Computed values

AlNb₄O₁₆Sb₃ (P1, no. 1) by HSE (remark: doubtful: the cell isn't fully relaxed) -> lowest zone-centre optic mode frequency (negative when imaginary) 44.75 cm⁻¹
Mo₂O₈Zr (C2/m, no. 12), antisite Mo on the Zr sublattice by r2SCAN+rVV10 with HSE06 band edges -> (+2/+1) defect level above the top of the valence band 2.55 eV, (+2/+1) defect level below the bottom of the conduction band 1.74 eV, (+1/0) defect level above the top of the valence band 2.91 eV, (+1/0) defect level below the bottom of the conduction band 1.38 eV, (0/-1) defect level above the top of the valence band 3.31 eV, (0/-1) defect level below the bottom of the conduction band 0.98 eV